Calculated properties

Hg3PbSe4 in P-43m / PET-OMAD-S (machine-learned potential) / unit cell volume: 248.9 Å³ / number of formula units Z: 1
fluorite-type platinum dialuminide / LDA / unit cell volume: 203.8 Å³ / number of formula units Z: 4 / volume per atom: 16.99 Å³
Cd2Al3GaTe8 in C2 / PBEsol / volume of the unit cell (28 atoms): 887.7 Å³
diniobium carbide (Nb2C) in P-3m1, No. 164 / HSE06 / cell volume: 41.68 Å³ / number of atoms in the cell: 3
Na2HgF5 in P4/mmm, No. 123 / PBEsol / volume of the conventional unit cell (8 atoms): 142.4 Å³
C in Fd-3m / r2SCAN+rVV10 / unit cell volume: 45.04 Å³ / number of atoms in the cell: 8
Ba2Mg3CdSb4 in C222, No. 21 / MACE-MPA-0 (machine-learned potential) / cell volume V: 632.7 Å³ / number of formula units Z: 2
zincblende aluminum antimonide / r2SCAN / unit cell volume: 235.7 Å³ / number of formula units Z: 4
CaH in P4/nmm / r2SCAN+rVV10 / unit cell volume (Z = 2): 83.16 Å³
Tm4LaFe10Si10 in I4/mmm, No. 139 / PBE / conventional cell volume: 749.0 Å³ / number of atoms in the cell: 50 / volume per atom: 14.98 Å³
Hf2GaC in P63/mmc, No. 194 / r2SCAN+SOC / cell volume (8 atoms): 129.4 Å³
nisbite (nickel diantimonide) / PBE / volume of the conventional unit cell (6 atoms): 129.5 Å³ / volume per atom: 21.59 Å³